Calculated properties

Crystal; Symmetry; Case; Method; Phonon frequency below which 50% of the heat is carried [1/cm]; Phonon frequency below which 90% of the heat is carried [1/cm]
ZnNi2O4; I4_1/a, tetragonal; T/K = 600; r2SCAN+U; 81; 224
cubic KYb3F10; -; T/K = 600; r2SCAN; 49; 127
Ga2Se5; I4/m, tetragonal; T/K = 600; r2SCAN+rVV10; 41; 104
Na2SnO3; C2/c; at 600 K; r2SCAN; 76; 218